Calculated properties

compound & space group & theory & remark & result \\
\hline
Tl2PbTe2 & R-3m, no. 166 & r2SCAN+rVV10 & - & conventional cell volume (hexagonal axes) 1034 Å³; number of atoms in the cell 30; volume per atom 34.45 Å³ \\
YNiIn & P-62m & OFR2 & - & conventional cell volume (9 atoms) 175.9 Å³ \\
MgZn4SSe4 & R3m, no. 160 & HSE06 & - & conventional cell volume (hexagonal axes) 693.1 Å³; number of formula units Z 3 \\
Cd5ZnS4Te2 & Cm, no. 8 & PET-MAD-S 1.6+D3(BJ) (machine-learned potential) & - & conventional cell volume 644.6 Å³; number of atoms in the cell 24; volume per atom 26.86 Å³ \\
ordered Hf0.25Zr0.75NbN2 & P-6m2, no. 187 & PET-MAD-S 1.6 (machine-learned potential) & - & conventional cell volume (16 atoms) 180.0 Å³ \\
RbNa3Th2F12 & P3 & r2SCAN & - & conventional cell volume 269.3 Å³; number of formula units Z 1 \\
ZnAlSbSe & R3m & PET-OMat-S (machine-learned potential) & - & conventional cell volume (hexagonal axes, Z = 3) 325.2 Å³; volume per atom 27.10 Å³ \\
TaAu3Zn2 & P4/mmm & r2SCAN & - & conventional cell volume 97.20 Å³; number of atoms in the cell 6 \\
Mo3Cr & P4/mmm, no. 123 & PBEsol & - & conventional cell volume (Z = 1) 57.42 Å³; volume per atom 14.36 Å³ \\
TaNi3Ir4 & I4/mmm, no. 139 & r2SCAN & - & conventional cell volume (16 atoms) 213.0 Å³ \\
silver thioarsenate & I-42m, no. 121 & HISS & - & conventional cell volume 366.8 Å³; number of formula units Z 2 \\
Mo5Pt & Cmmm, no. 65 & r2SCAN & - & conventional cell volume (12 atoms) 187.0 Å³ \\
antifluorite magnesium plumbide & - & PBEsol & - & conventional cell volume (12 atoms) 323.3 Å³ \\
TiMoS2Se2 & P3m1, no. 156 & GFN1-xTB (tight binding) & doubtful: it relaxed to a cell whose proportions differ from the given one's by over 8% & conventional cell volume 112.4 Å³; number of atoms in the cell 6 \\
K2LiGaF6 & Fm-3m, no. 225 & r2SCAN & - & conventional cell volume 496.4 Å³; number of atoms in the cell 40 \\
Cs2Ni2W3O12 & C2/m, no. 12 & r2SCAN+U & - & conventional cell volume 1186 Å³; number of formula units Z 4 \\
Cs2TlVF6 & Fm-3m & r2SCAN+U & - & conventional cell volume (40 atoms) 786.4 Å³ \\
dinickel boride & I4/mcm, no. 140 & LDA & - & conventional cell volume (12 atoms) 99.38 Å³ \\
lithium metatitanate & Cmc2_1, no. 36 & PBE & - & conventional cell volume 273.6 Å³; number of formula units Z 4; volume per atom 11.40 Å³ \\
Li4Sr4Ga3AlN8 & P1, no. 1 & r2SCAN & - & conventional cell volume 260.2 Å³; number of formula units Z 1 \\
Mg2PbSbBr3 & P4/mmm, no. 123 & MACE-MPA-0 (machine-learned potential) & - & conventional cell volume 217.5 Å³; number of formula units Z 1 \\
Ta7Mo & Im-3m & r2SCAN & - & conventional cell volume 282.6 Å³; number of formula units Z 2 \\
ordered Cs0.5Na0.5IO3 & Pm, no. 6 & r2SCAN & - & conventional cell volume (10 atoms) 193.8 Å³; volume per atom 19.38 Å³ \\
NbMo & Imma, no. 74 & PET-MAD-S 1.6 (machine-learned potential) & - & conventional cell volume 134.3 Å³; number of atoms in the cell 8; volume per atom 16.79 Å³ \\